Computed values

We ran r²SCAN on Ir4La5Ca (C2/m) and found that its Ca 3d projected DOS at the Fermi level (states/eV per Ca atom) is 0.21, its La 5d projected DOS at the Fermi level (states/eV per La atom) is 0.48, its La 4f projected DOS at the Fermi level (states/eV per La atom) is 0.044 and its Ir 5d projected DOS at the Fermi level (states/eV per Ir atom) is 0.17.

We ran r²SCAN on HfAu4Zn2 (R-3m) and found that its Hf 5d projected DOS at the Fermi level (states/eV per Hf atom) is 1.17, its Au 5d projected DOS at the Fermi level (states/eV per Au atom) is 0.11 and its Zn 3d projected DOS at the Fermi level (states/eV per Zn atom) is 0.007.

We ran r2SCAN+rVV10 on MgIn5Te8 (C2) and found that its In 5s projected DOS at the Fermi level (states/eV per In atom) is 0.29, its In 5p projected DOS at the Fermi level (states/eV per In atom) is 0.072, its Te 5s projected DOS at the Fermi level (states/eV per Te atom) is 0.025 and its Te 5p projected DOS at the Fermi level (states/eV per Te atom) is 0.22.

When ZrScSr2As4 (P2/m) is calculated with r2SCAN+rVV10, the Sr 4d projected DOS at the Fermi level (states/eV per Sr atom) is 0.16, the Sc 3d projected DOS at the Fermi level (states/eV per Sc atom) is 0.15, the Zr 4d projected DOS at the Fermi level (states/eV per Zr atom) is 0.16, the As 4s projected DOS at the Fermi level (states/eV per As atom) is 0.005 and the As 4p projected DOS at the Fermi level (states/eV per As atom) is 0.46.

When MnFeAl4 (P4/mmm) is calculated with r²SCAN, the Mn 3d projected DOS at the Fermi level (states/eV per Mn atom) is 0.56, the Fe 3d projected DOS at the Fermi level (states/eV per Fe atom) is 0.15 and the Al 3p projected DOS at the Fermi level (states/eV per Al atom) is 0.088.

We ran r²SCAN on PtTi3N (Pm-3m) and found that its Ti 3d projected DOS at the Fermi level (states/eV per Ti atom) is 0.65, its Pt 5d projected DOS at the Fermi level (states/eV per Pt atom) is 0.23 and its N 2p projected DOS at the Fermi level (states/eV per N atom) is 0.025.

We ran r²SCAN on Ga7Pt12La2 (P-6) and found that its La 5d projected DOS at the Fermi level (states/eV per La atom) is 0.49, its La 4f projected DOS at the Fermi level (states/eV per La atom) is 0.064, its Pt 5d projected DOS at the Fermi level (states/eV per Pt atom) is 0.26, its Ga 4s projected DOS at the Fermi level (states/eV per Ga atom) is 0.064 and its Ga 4p projected DOS at the Fermi level (states/eV per Ga atom) is 0.27.

We ran r²SCAN on Ga4CuPtSc2 (Amm2) and found that its Sc 3d projected DOS at the Fermi level (states/eV per Sc atom) is 0.61, its Pt 5d projected DOS at the Fermi level (states/eV per Pt atom) is 0.12, its Cu 3d projected DOS at the Fermi level (states/eV per Cu atom) is 0.084, its Ga 4s projected DOS at the Fermi level (states/eV per Ga atom) is 0.018 and its Ga 4p projected DOS at the Fermi level (states/eV per Ga atom) is 0.17.

We ran r²SCAN on InPtTh (P-62m) and found that its Th 6d projected DOS at the Fermi level (states/eV per Th atom) is 0.57, its Th 5f projected DOS at the Fermi level (states/eV per Th atom) is 0.15, its Pt 5d projected DOS at the Fermi level (states/eV per Pt atom) is 0.094, its In 5s projected DOS at the Fermi level (states/eV per In atom) is 0.015 and its In 5p projected DOS at the Fermi level (states/eV per In atom) is 0.25.

We ran r²SCAN on MnNb3 (Immm) and found that its Nb 4d projected DOS at the Fermi level (states/eV per Nb atom) is 0.79 and its Mn 3d projected DOS at the Fermi level (states/eV per Mn atom) is 0.73.

We ran r²SCAN on CaLaY2Ru (P4/mmm) and found that its Ca 3d projected DOS at the Fermi level (states/eV per Ca atom) is 0.40, its La 5d projected DOS at the Fermi level (states/eV per La atom) is 0.97, its La 4f projected DOS at the Fermi level (states/eV per La atom) is 0.11, its Y 4d projected DOS at the Fermi level (states/eV per Y atom) is 0.63 and its Ru 4d projected DOS at the Fermi level (states/eV per Ru atom) is 0.25.

We ran r²SCAN on Al4ZnAu3Ca2 (P-4m2) and found that its Ca 3d projected DOS at the Fermi level (states/eV per Ca atom) is 0.44, its Au 5d projected DOS at the Fermi level (states/eV per Au atom) is 0.090, its Zn 3d projected DOS at the Fermi level (states/eV per Zn atom) is 0.013 and its Al 3p projected DOS at the Fermi level (states/eV per Al atom) is 0.51.

When Y9Al3O2 (P-3m1) is calculated with r²SCAN, the Y 4d projected DOS at the Fermi level (states/eV per Y atom) is 0.84, the Al 3p projected DOS at the Fermi level (states/eV per Al atom) is 0.11 and the O 2p projected DOS at the Fermi level (states/eV per O atom) is 0.067.

We ran r²SCAN on Al9Ir2Y3 (Immm) and found that its Y 4d projected DOS at the Fermi level (states/eV per Y atom) is 0.33, its Ir 5d projected DOS at the Fermi level (states/eV per Ir atom) is 0.37 and its Al 3p projected DOS at the Fermi level (states/eV per Al atom) is 0.14.

We ran r²SCAN on RhPt5B3 (C2/m) and found that its Rh 4d projected DOS at the Fermi level (states/eV per Rh atom) is 0.40, its Pt 5d projected DOS at the Fermi level (states/eV per Pt atom) is 0.19 and its B 2p projected DOS at the Fermi level (states/eV per B atom) is 0.12.

When Sn5As4S (I4/mmm) is calculated with r²SCAN, the Sn 5s projected DOS at the Fermi level (states/eV per Sn atom) is 0.17, the Sn 5p projected DOS at the Fermi level (states/eV per Sn atom) is 0.22, the As 4s projected DOS at the Fermi level (states/eV per As atom) is 0.029, the As 4p projected DOS at the Fermi level (states/eV per As atom) is 0.38 and the S 3p projected DOS at the Fermi level (states/eV per S atom) is 0.18.

When PdZrMgSc (P4mm) is calculated with r²SCAN, the Sc 3d projected DOS at the Fermi level (states/eV per Sc atom) is 1.02, the Zr 4d projected DOS at the Fermi level (states/eV per Zr atom) is 1.60 and the Pd 4d projected DOS at the Fermi level (states/eV per Pd atom) is 0.094.

We ran r²SCAN on YWFe6Co5 (Imm2) and found that its Y 4d projected DOS at the Fermi level (states/eV per Y atom) is 0.23, its W 5d projected DOS at the Fermi level (states/eV per W atom) is 0.91, its Fe 3d projected DOS at the Fermi level (states/eV per Fe atom) is 0.43 and its Co 3d projected DOS at the Fermi level (states/eV per Co atom) is 0.76.

We ran r²SCAN on AlAuCuPd (F-43m) and found that its Pd 4d projected DOS at the Fermi level (states/eV per Pd atom) is 0.23, its Cu 3d projected DOS at the Fermi level (states/eV per Cu atom) is 0.11, its Au 5d projected DOS at the Fermi level (states/eV per Au atom) is 0.090 and its Al 3p projected DOS at the Fermi level (states/eV per Al atom) is 0.41.

When BiLa4As2Se (P2/m) is calculated with r2SCAN+rVV10, the La 5d projected DOS at the Fermi level (states/eV per La atom) is 0.45, the La 4f projected DOS at the Fermi level (states/eV per La atom) is 0.066, the Bi 6s projected DOS at the Fermi level (states/eV per Bi atom) is 0.001, the Bi 6p projected DOS at the Fermi level (states/eV per Bi atom) is 0.10, the As 4s projected DOS at the Fermi level (states/eV per As atom) is 0.001 and the As 4p projected DOS at the Fermi level (states/eV per As atom) is 0.057.

We ran r²SCAN on Ga3Pt2La3 (P-62m) and found that its La 5d projected DOS at the Fermi level (states/eV per La atom) is 0.69, its La 4f projected DOS at the Fermi level (states/eV per La atom) is 0.12, its Pt 5d projected DOS at the Fermi level (states/eV per Pt atom) is 0.19, its Ga 4s projected DOS at the Fermi level (states/eV per Ga atom) is 0.046 and its Ga 4p projected DOS at the Fermi level (states/eV per Ga atom) is 0.68.

When RuFe4Mo (F-43m) is calculated with r²SCAN, the Mo 4d projected DOS at the Fermi level (states/eV per Mo atom) is 1.30, the Fe 3d projected DOS at the Fermi level (states/eV per Fe atom) is 0.92 and the Ru 4d projected DOS at the Fermi level (states/eV per Ru atom) is 1.29.

We ran r²SCAN on Ca4PtGe3 (Pmm2) and found that its Ca 3d projected DOS at the Fermi level (states/eV per Ca atom) is 0.42, its Pt 5d projected DOS at the Fermi level (states/eV per Pt atom) is 0.27, its Ge 4s projected DOS at the Fermi level (states/eV per Ge atom) is 0.036 and its Ge 4p projected DOS at the Fermi level (states/eV per Ge atom) is 0.42.

We ran r²SCAN on Zn13Rh2 (P-1) and found that its Rh 4d projected DOS at the Fermi level (states/eV per Rh atom) is 0.49 and its Zn 3d projected DOS at the Fermi level (states/eV per Zn atom) is 0.007.